Computed values

| formula | space group | functional | result |
|---|---|---|---|
| ZnGeN2 (zinc germanium nitride) | R3m, rhombohedral | PBEsol | cell volume V (hexagonal axes) 138.1 Å³; number of formula units Z 3 |
| LaNiGe (lanthanum nickel germanide) | P6_3/mmc, hexagonal | PBEsol | unit cell volume (Z = 2) 123.0 Å³; volume per atom 20.51 Å³ |